DFT results

compound; symmetry; theory; result
tetragonal Zr4NbC5; I4/mmm, No. 139; phonons alone in r2SCAN, at 300 K; "mean free path of electrons at 300 K in r2SCAN, with any correction for spin-orbit coupling 7.6 nm; phonon-limited resistivity at 300 K 26.70 μΩ cm"
tetragonal Y8Ge5As; I-4, No. 82; phonons alone in r2SCAN, at 300 K; "mean free path of electrons at 300 K in r2SCAN, with any correction for spin-orbit coupling 4.5 nm; phonon-limited resistivity at 300 K in r2SCAN, with any correction for spin-orbit coupling 224.98 μΩ cm"
tetragonal Hf3Si2; P4/mbm, No. 127; the Boltzmann equation for a metal (on r2SCAN's electron-phonon coupling, with PBEsol's spin-orbit correction); "mean free path of electrons at 300 K in r2SCAN, with any correction for spin-orbit coupling 4.3 nm; phonon-limited resistivity at 300 K in r2SCAN, with any correction for spin-orbit coupling 38.07 μΩ cm; resistivity at 300 K of a square wire 8 nm wide in r2SCAN, with any correction for spin-orbit coupling 44.2 μΩ cm; Drude lifetime of the electrons at 300 K in r2SCAN, with any correction for spin-orbit coupling 10.8 fs; ratio of the highest to the lowest resistivity by direction 1.35; phonon-limited resistivity at 300 K along the best direction 31.46 μΩ cm"
ZrTaC2; R-3m; the Boltzmann equation for a metal (on r2SCAN's electron-phonon coupling, with PBEsol's spin-orbit correction); "mean free path of electrons at 300 K in r2SCAN, with any correction for spin-orbit coupling 6.1 nm; phonon-limited resistivity at 300 K 17.75 μΩ cm; resistivity at 300 K of a square wire 8 nm wide in r2SCAN, with any correction for spin-orbit coupling 30.8 μΩ cm; Drude lifetime of the electrons at 300 K in r2SCAN, with any correction for spin-orbit coupling 7.2 fs; ratio of the highest to the lowest resistivity by direction in r2SCAN, with any correction for spin-orbit coupling 1.15; phonon-limited resistivity at 300 K along the best direction in r2SCAN, with any correction for spin-orbit coupling 16.19 μΩ cm"
tetragonal PbLa4Se3; I4/mmm, No. 139; the Boltzmann equation for a metal (on r2SCAN's electron-phonon coupling, with PBEsol's spin-orbit correction); "mean free path of electrons at 300 K in r2SCAN, with any correction for spin-orbit coupling 7.2 nm; phonon-limited resistivity at 300 K in r2SCAN, with any correction for spin-orbit coupling 35.41 μΩ cm; resistivity at 300 K of a square wire 8 nm wide in r2SCAN, with any correction for spin-orbit coupling 57.9 μΩ cm; Drude lifetime of the electrons at 300 K in r2SCAN, with any correction for spin-orbit coupling 12.5 fs; ratio of the highest to the lowest resistivity by direction 1.11; phonon-limited resistivity at 300 K along the best direction 34.23 μΩ cm"
orthorhombic La2GaAs; Cmcm, No. 63; phonons alone in r2SCAN, at 300 K; "mean free path of electrons at 300 K in r2SCAN, with any correction for spin-orbit coupling 4.8 nm; phonon-limited resistivity at 300 K in r2SCAN, with any correction for spin-orbit coupling 88.60 μΩ cm"
trigonal Sc2HfN3; P-3m1, No. 164; the Boltzmann equation for a metal (on r2SCAN's electron-phonon coupling, with PBEsol's spin-orbit correction); "mean free path of electrons at 300 K in r2SCAN, with any correction for spin-orbit coupling 11.7 nm; phonon-limited resistivity at 300 K in r2SCAN, with any correction for spin-orbit coupling 13.26 μΩ cm; resistivity at 300 K of a square wire 8 nm wide in r2SCAN, with any correction for spin-orbit coupling 28.8 μΩ cm; Drude lifetime of the electrons at 300 K in r2SCAN, with any correction for spin-orbit coupling 12.9 fs; ratio of the highest to the lowest resistivity by direction in r2SCAN, with any correction for spin-orbit coupling 1.38; phonon-limited resistivity at 300 K along the best direction in r2SCAN, with any correction for spin-orbit coupling 12.04 μΩ cm"